Simulation summary

tetragonal Ga<sub>6</sub>P<sub>2</sub>As<sub>3</sub>Sb (P-4m2) | GFN1-xTB (tight binding) | lowest zone-center optical phonon frequency (negative if imaginary): 30.67 1/cm
cubic Ti<sub>6</sub>In<sub>2</sub>O (Fm-3m) | r²SCAN | net spin moment: 0.0 μB per atom
rocksalt magnesia, Sc–vacancy defect pair (Sc<sub>Mg</sub>–Va<sub>O</sub>) | r²SCAN | (+3/+2) CTL above the VBM: 1.11 eV | (+2/+1) CTL above the VBM: 2.46 eV | (+1/0) CTL above the VBM: 4.92 eV
orthorhombic silver(I) selenate (Ag<sub>2</sub>SeO<sub>4</sub>) (Fddd) | r²SCAN | phonon cutoff frequency: 859 1/cm | highest LO phonon frequency at Γ: 853 1/cm | average phonon frequency: 300 1/cm | Θ<sub>D</sub> from the first moment of the phonon DOS: 575 K | max. phononic bandgap width: 359 1/cm | zero-point energy (ZPE): 55.7 meV per atom
KMgF<sub>3</sub> (100) (Pm-3m) covered by BN (100) (F-43m) | r2SCAN+rVV10 with HSE06 band edges | valence band offset ΔE<sub>v</sub> (positive if lower in KMgF<sub>3</sub>): 4.72 eV | conduction band offset ΔE<sub>c</sub> (positive if lower in KMgF<sub>3</sub>): 0.718 eV
Ni3AlO6 (P-3m1) | r2SCAN+U | net spin moment: 0.3 μB per atom
monoclinic Na<sub>2</sub>LiNpS<sub>4</sub> (P2/m) | r²SCAN | mean Bader atomic volume of sodium: 9.2 Å³ | mean Bader atomic volume of lithium: 3.9 Å³ | mean Bader atomic volume of neptunium: 18.1 Å³ | mean Bader atomic volume of sulfur: 32.4 Å³
orthorhombic MgRhZn (Amm2), +1% biaxial strain in the (100) plane | GGA-PBEsol (remark: without LO-TO splitting) | highest phonon wavenumber at q = 0 (without LO–TO splitting): 332 1/cm